optB88-vdW predicts that GeC2N2S2 (P-1) (remark: doubtful: it includes the strain energy of another functional's geometry) has a formation energy of 0.08 eV per atom.